We ran r2SCAN on trigonal Li₂AcInSe₄ in P3₁21, no. 152 and found that its magnetic moment per formula unit is 0.00 μB. We ran rVV10 on hexagonal Sc₃Hf₃MnTe₂ in P6̄2m, no. 189 and found that its net magnetic moment is 1.16 μB/formula unit. When rhombohedral WVTe₄ in R3m, no. 160 is calculated with HSEsol (remark: another spin order may be lower), the total magnetic moment is 1.00 μB per formula unit. We ran r²SCAN+U on monoclinic LaRhWO₆ in C2/m, no. 12 and found that its magnetic moment is 0.00 μB/formula unit. We ran HSEsol on B2 CoFe and found that its magnetic moment is 4.94 μB per formula unit. When BeB2 in F-43m is calculated with r2SCAN, the magnetic moment is 0.00 μB/formula unit. When Ba2MnF7 in C2/c is calculated with r²SCAN+U (remark: the magnetic order is undecided), the magnetic moment is 4.0 μB/formula unit. When cubic Cs₂KYH₆ in Fm3̄m, no. 225 is calculated with r2SCAN, the magnetic moment per formula unit is 0.00 μB. When hexagonal Na₃Bi in P6₃/mmc, no. 194 is calculated with r2SCAN, the net moment per formula unit is 0.00 μB. We ran r2SCAN on monoclinic Rb₃TaO₄ in C2, no. 5 and found that its total magnetic moment is 0.00 μB/formula unit. When rhombohedral La₂NiPt₆B in R3̄m, no. 166 is calculated with r2SCAN, the total spin moment is 0.00 μB per formula unit. We ran HSE06 on monoclinic BaAg₂IrF₈ in P2/m, no. 10 (remark: other calculations of this phase find no net moment) and found that its magnetic moment is 1.00 μB/formula unit. When monoclinic BiTe₂ in C2/m, no. 12 is calculated with r²SCAN+rVV10, the magnetic moment per formula unit is 0.00 μB. We ran r2SCAN on hexagonal Ti₂SiN in P6₃/mmc, no. 194 and found that its magnetic moment per formula unit is 0.00 μB. We ran PBEsol on orthorhombic Co₄Ni in Immm, no. 71 and found that its magnetic moment per formula unit is 7.03 μB. We ran r²SCAN+rVV10 on LuCuSe2 in P3m1 and found that its net moment per formula unit is 0.00 μB.